formula & space group & functional & result \\
\hline
C16H13ClN2S & P-1, No. 2 & r2SCAN+rVV10 & number of electrons in occupied 3p states per S atom 3.8; mean energy of the filled sulfur 3p states measured from the valence band edge -3.66 eV; number of electrons in occupied 3p states per Cl atom 5.1; mean energy of the filled chlorine 3p states measured from the valence band edge -3.77 eV \\
ZnNi9Zr2 & P4/mmm, No. 123 & r2SCAN meta-GGA & number of electrons in occupied 4d states per Zr atom 3.3; DOS-weighted average of E − E_F over occupied Zr 4d states -3.06 eV; number of electrons in occupied 3d states per Ni atom 8.9; DOS-weighted average of E − E_F over occupied Ni 3d states -1.92 eV; number of electrons in occupied 3d states per Zn atom 10; DOS-weighted average of E − E_F over occupied Zn 3d states -7.17 eV \\
Sn4RhNi3Ca2 & P-4m2, No. 115 & r2SCAN meta-GGA & number of electrons in occupied 3d states per Ni atom 9.0; DOS-weighted average of E − E_F over occupied Ni 3d states -1.80 eV; number of electrons in occupied 4d states per Rh atom 8.5; DOS-weighted average of E − E_F over occupied Rh 4d states -2.51 eV; number of electrons in occupied 5s states per Sn atom 1.5; DOS-weighted average of E − E_F over occupied Sn 5s states -7.76 eV \\
C10H13NO5 & P-1 & r2SCAN+rVV10 & number of electrons in occupied 2p states per C atom 2.6; mean energy of the filled carbon 2p states measured from the valence band edge -4.52 eV; number of electrons in occupied 1s states per H atom 0.6; mean energy of the filled hydrogen 1s states measured from the valence band edge -5.77 eV; number of electrons in occupied 2p states per O atom 4.7; mean energy of the filled oxygen 2p states measured from the valence band edge -3.31 eV \\
Rh3SrBAs & Cmcm, No. 63 & r2SCAN meta-GGA & number of electrons in occupied 4d states per Rh atom 8.4; DOS-weighted average of E − E_F over occupied Rh 4d states -2.65 eV; number of electrons in occupied 2p states per B atom 2.3; DOS-weighted average of E − E_F over occupied B 2p states -4.53 eV; number of electrons in occupied 4s states per As atom 1.6; DOS-weighted average of E − E_F over occupied As 4s states -12.11 eV \\
RbC4O3SF9 & P21/c, No. 14 & r2SCAN+rVV10 & number of electrons in occupied 4p states per Rb atom 6.0; mean energy of the filled rubidium 4p states measured from the valence band edge -8.04 eV; number of electrons in occupied 2p states per C atom 1.7; mean energy of the filled carbon 2p states measured from the valence band edge -7.65 eV; number of electrons in occupied 2p states per O atom 4.9; mean energy of the filled oxygen 2p states measured from the valence band edge -2.50 eV \\
K2SbF6 & P42/mnm, No. 136 & r2SCAN meta-GGA & number of electrons in occupied 2p states per F atom 5.6; mean energy of the filled fluorine 2p states measured from the valence band edge -5.29 eV \\
CuAg2P4O12 & C2/c, No. 15 & r2SCAN+U & number of electrons in occupied 4d states per Ag atom 9.9; mean energy of the filled silver 4d states measured from the valence band edge -1.14 eV; number of electrons in occupied 3d states per Cu atom 9.1; mean energy of the filled copper 3d states measured from the valence band edge -4.22 eV; number of electrons in occupied 3p states per P atom 1.0; mean energy of the filled phosphorus 3p states measured from the valence band edge -6.91 eV \\
MgRbCsF4 & I4mm, No. 107 & r2SCAN meta-GGA & number of electrons in occupied 5p states per Cs atom 5.9; mean energy of the filled cesium 5p states measured from the valence band edge -4.68 eV; number of electrons in occupied 4p states per Rb atom 6.0; mean energy of the filled rubidium 4p states measured from the valence band edge -7.35 eV; number of electrons in occupied 2p states per F atom 5.8; mean energy of the filled fluorine 2p states measured from the valence band edge -1.01 eV \\
U4Rb3O12 & R-3m, No. 166 & r2SCAN+U & number of electrons in occupied 2p states per O atom 4.6; mean energy of the filled oxygen 2p states measured from the valence band edge -2.61 eV \\
CoNi2Cu & Pmmm & r2SCAN meta-GGA & number of electrons in occupied 3d states per Co atom 7.7; DOS-weighted average of E − E_F over occupied Co 3d states -3.07 eV; number of electrons in occupied 3d states per Ni atom 8.8; DOS-weighted average of E − E_F over occupied Ni 3d states -2.17 eV; number of electrons in occupied 3d states per Cu atom 9.7; DOS-weighted average of E − E_F over occupied Cu 3d states -3.18 eV \\
AlLaSe3 & C2/m, No. 12 & r2SCAN+rVV10 & number of electrons in occupied 5d states per La atom 1.7; number of electrons in occupied 4f states per La atom 0.2; mean energy of the filled lanthanum 4f states measured from the valence band edge -1.50 eV; number of electrons in occupied 3p states per Al atom 1.7; number of electrons in occupied 4p states per Se atom 4.7; mean energy of the filled selenium 4p states measured from the valence band edge -2.30 eV \\